Simulation summary

According to r²SCAN + spin-orbit coupling, ordered Cd0.75Zn0.25O (P-43m) (remark: The undoped crystal's own electrons and holes change the coefficient by 10 μV/K or more up to 10¹⁹ per cm³ at 300 K, up to 10²⁰ at 600 K and up to 10²⁰ at 900 K, and the second set's often at heavier doping and lower temperature too. Those values, of which some even have their sign reversed, hang on the gap, and on giving electrons and holes the same relaxation time. r2SCAN usually makes a gap too narrow. HSE06 gives these bands a gap of 1.21 eV) has a undoped Seebeck coefficient (300 K) of -235 μV/K, a undoped Seebeck coefficient (600 K) of -125 μV/K and a undoped Seebeck coefficient (900 K) of -97 μV/K.
According to MACE-MPA-0 (machine-learned potential), AuInS2 (R-3m) has a volume of 24.8 Å³ per atom.
According to HSE, SrBiSe2F (P4/nmm) has a calculated least direct gap of 1.00 eV, a calculated band gap with spin-orbit coupling of 0.47 eV and a calculated least direct gap with spin-orbit coupling of 0.47 eV.
At the r²SCAN level, a neutral Y monovacancy in YNi3Al9 (R32) (Y-rich) shows a defect formation energy of 3.63 eV.
At the r²SCAN level, Ir4Al (I4/m) shows a mean Bader basin volume (Ir) of 16.5 Å³ and a mean Bader basin volume (Al) of 4.5 Å³.
According to r²SCAN, ZrFeSi(2 0 1) surface (Pnma) has a work function of 3.91 eV.
At the HSE06 + spin-orbit coupling level, hole carriers in Mg2Al2S5 (P-3m1) shows a Seebeck coefficient at 300 K (doping 1e+18 per cm³) of 605 μV/K, a Seebeck coefficient at 300 K (doping 1e+19 per cm³) of 409 μV/K, a Seebeck coefficient at 300 K (doping 1e+20 per cm³) of 231 μV/K and a Seebeck coefficient at 300 K (doping 1e+21 per cm³) of 57 μV/K.
At the r²SCAN+D3(BJ)-ATM level, Zr2TaNbO8F2 (P2) shows a volume of 13.2 Å³ per atom.
At the r²SCAN+rVV10 level, Cs2SnI3Cl (Immm) shows an energy above hull of 31 meV/atom, a cohesive energy of 2.94 eV/atom, a density of 4.09 g/cm³ and a formation energy with spin-orbit coupling of -1.395 eV/atom.
At the r²SCAN+rVV10 level, the TaN(11-20) (P-6m2)/Ca2GeO4(010) interface shows a shortest distance across of 2.03 Å and an interface dipole of 2.64 eV.
At the HSE level, Rb3Br2Cl (P-3m1) shows a calculated least direct gap of 5.85 eV.
At the r²SCAN level, Pd6Au5Al (Immm) shows an elastic constant (C11) of 223 GPa, an elastic constant (C12) of 159 GPa, an elastic constant (C13) of 105 GPa, an elastic constant (C22) of 178 GPa, an elastic constant (C23) of 168 GPa and an elastic constant (C33) of 224 GPa.
According to r²SCAN+U, fenaksite (KNaFeSi4O10) has a field gradient Vzz (K) of 2.36 ×10²¹ V/m², a field gradient's asymmetry (K) of 0.35, a quadrupole coupling size (K) of 3.44 MHz, a highest NQR line (K) of 1.76 MHz, a field gradient Vzz (Na) of -1.55 ×10²¹ V/m² and a field gradient's asymmetry (Na) of 0.91.
According to r²SCAN+rVV10, the CsN3(112)/TiO2(100) (P4_2/mnm) interface has a work of separation of 0.653 J/m², a shortest distance across of 2.23 Å and an interface dipole of -2.47 eV.
At the r²SCAN+U level, Rb2V3O8 (P4bm) shows a net moment of 0.08 μB per atom.
According to HSE12, CsMg2Cd2As3 (Pmmm) has a calculated smallest direct gap of 1.558 eV.
According to WC, Cu3ZnAl2 (Imma) ((001) in-plane biaxial strain of -3.6%, no out-of-plane cell relaxation) has a calculated band gap of 0.00 eV.
According to r²SCAN, Ca4InGe (C2/c) has a colour CIELAB (L*) of 79, a colour CIELAB (a*) of 1, a colour CIELAB (b*) of 10 and a colour CIELAB (C*) of 10.
At the PET-OMAD-S (machine-learned potential) level, chalcopyrite CdSiP2 (under uniaxial strain of +0.5% in the [100] direction) shows a volume of 21.0 Å³ per atom.
At the r²SCAN level, Mn3Pd12Te (P4/mmm) shows a states at the Fermi level per eV per atom of its element (Mn 3d) of 0.17, a states at the Fermi level per eV per atom of its element (Pd 4d) of 0.69, a states at the Fermi level per eV per atom of its element (Te 5s) of 0.028 and a states at the Fermi level per eV per atom of its element (Te 5p) of 0.69.
At the r²SCAN+rVV10 level, K4P21I (Cmcm) shows a bulk over shear modulus of 1.66, a longitudinal sound speed of 4.13 km/s, a transverse sound speed of 2.38 km/s, a mean sound speed of 2.65 km/s, a Debye temperature of 266 K and a minimum lattice thermal conductivity of 0.56 W/(m K).
At the HSE06+BSE level, Mg5Zn2O7 (I4/mmm) (under an applied pressure of 2.5 GPa) shows a binding energy of the lowest direct exciton of 0.529 eV, an energy of the lowest bright exciton of 5.042 eV and a refractive index at 589 nm with excitons of 1.848.
At the r²SCAN level, shcherbinaite (V2O5) ((001) in-plane biaxial strain of +1%, no out-of-plane cell relaxation) shows a lowest optical phonon at the zone centre (negative if imaginary) of 67.05 cm⁻¹, a mean electronic relative permittivity of 5.006 and a long-wavelength refractive index (mean over directions) of 2.237. As measured, unstrained V2O5 (Pmmn) has an electronic permittivity of 4 and a refractive index of 2.42.
At the r²SCAN level, SrEuTiO4 (I4mm) shows an electrons per atom (filled shells, O 2p) of 5.0 and a band centre from the valence band top (filled shells, O 2p) of -4.76 eV.
According to r²SCAN, Ti2NiB3(0 0 1) surface (Pmmm) (spin polarization neglected) has a surface energy of 3.02 J/m².
At the r²SCAN+U level, Fe2TeO6(0 0 1) surface (P4_2/mnm) (top layer FeO2, then TeO2, from the bulk band edges) shows a surface ionization energy of 6.36 eV.
According to r²SCAN, HfZr3Sn2C2 (P3m1) has a field gradient Vzz (Hf) of 9.47 ×10²¹ V/m², a field gradient's asymmetry (Hf) of 0.00, a quadrupole coupling size (Hf) of 772 MHz and a highest NQR line (Hf) of 165 MHz.
At the the study of doping limits (r²SCAN, against HSE06's band edges) level, Mg9In14GeS32 (R3m) shows a p-type doping limit above the valence-band top of 1.29 eV and a n-type doping limit below the conduction-band bottom of 0.73 eV.
According to r²SCAN, La2CuAu3Ga4 (P-4m2) has a density of 9.91 g/cm³.
According to r²SCAN, AuIn8Sn2 (C2/m) has an elastic constant (C11) of 57.3 GPa, an elastic constant (C12) of 38.7 GPa, an elastic constant (C13) of 33.6 GPa, an elastic constant (C22) of 69.0 GPa, an elastic constant (C23) of 37.2 GPa and an elastic constant (C33) of 50.6 GPa.
According to PBEsol on HSE06 bands + spin-orbit coupling, hole carriers in InAl2N3 (Cmc2_1) (remark: Along at least one direction, the mobility isn't converged) has a drift mobility at 300 K (a) of 17 cm²/(V s), a drift mobility at 300 K (b) of 18 cm²/(V s) and a drift mobility at 300 K (c) of 28 cm²/(V s).
According to GGA-PBEsol, AgGaSO5 (C2/c) has a hole mass (harmonic mean over directions) of 3.268 m_e, a shear modulus (Hill average) of 26.42 GPa, a Young's modulus (Hill average) of 72.02 GPa, a Poisson's ratio (Hill average) of 0.363 and a longitudinal speed of sound in a polycrystal of 4.880 km/s.